Computed values

formula & symmetry & system & theory & result \\
\hline
Zn$_2$VN$_3$ & Cmc2$_1$ & - & r2SCAN & electronic permittivity 8.07; ionic permittivity 8.16; refractive index 2.84; birefringence 0.135; reflectance below the gap 0.230; electronic polarisability 11.5 Å³ per formula unit \\
A15 V$_3$Pd & Pm-3n & - & r2SCAN & log moment slope with log volume 4.36; hydrostatic bulk modulus 183 GPa \\
Mo$_3$Cu$_2$Al$_3$ & P3m1 & - & PBEsol & volume 15 Å³/atom \\
In$_6$ReO$_{12}$ & R-3 & - & r2SCAN & volume 12 Å³/atom \\
YRhZn$_3$ & P2$_1$/m & - & r2SCAN & colour CIELAB (L*) 80; colour CIELAB (a*) 1; colour CIELAB (b*) 5; colour CIELAB (C*) 5 \\
vanadium antimonate & I4$_1$md & - & r2SCAN+U and HSE06 & largest shear thickness coupling k2 0.2 %; largest clamped film e31f 0.24 C/m²; largest harvesting figure 0.5 GPa \\
Rb$_2$Cu$_2$TiS$_4$ & P4$_2$/mcm & copper-on-titanium antisite & HSE06 & transition level above valence band (0/-1) 0.79 eV; transition level below conduction band (0/-1) 1.85 eV; transition level above valence band (-1/-2) 1.61 eV; transition level below conduction band (-1/-2) 1.02 eV \\
Mn4Ir2Pd4Si & P4/mmm & - & r2SCAN & formation energy -0.4 eV/atom \\
La$_3$Mg$_2$Sb$_3$O$_{14}$ & R-3m & electrons in the conduction band & HSE06 + spin-orbit coupling & Seebeck coefficient at 900 K (doping 1e+18 per cm³) -522 μV/K; Seebeck coefficient at 900 K (doping 1e+19 per cm³) -326 μV/K; Seebeck coefficient at 900 K (doping 1e+20 per cm³) -147 μV/K \\
Ba$_2$IrPdAl$_4$ & Amm2 & - & r2SCAN & absorption of a small sphere in water (400 to 700 nm) 27 μm²/μm³; absorption of a small sphere in water (700 to 1350 nm) 7.4 μm²/μm³ \\
BaCa2V2O8 & R-3m & - & r2SCAN & mean Bader charge (Ba) 1.62 e; mean Bader charge (Ca) 1.66 e; mean Bader charge (V) 2.23 e; mean Bader charge (O) -1.17 e \\
ZrAu$_4$Zn$_3$ & P4/mmm & - & r2SCAN & density of states within about 0.2 eV of the Fermi level 0.471 states/eV per atom \\
α-Ca$_3$Al$_2$N$_4$ & - & - & r2SCAN & static dielectric constant 15 \\
PS$_3$F & Pc & - & r2SCAN and r2SCAN+rVV10 & largest Pockels coefficient 13.5 pm/V; largest n3r 110 pm/V; largest n3r over the permittivity along the field 22.6 pm/V \\
Ca2RhZrO6 & P21/c & - & r2SCAN & mean Bader basin volume (Ca) 11.6 Å³; mean Bader basin volume (Rh) 10.7 Å³; mean Bader basin volume (Zr) 9.8 Å³; mean Bader basin volume (O) 12.9 Å³ \\
Sr$_2$TiNbO$_6$ & P4/mmm & - & r2SCAN+U & mean Bader basin volume (Sr) 16.1 Å³; mean Bader basin volume (Ti) 7.0 Å³; mean Bader basin volume (Nb) 9.2 Å³; mean Bader basin volume (O) 12.9 Å³ \\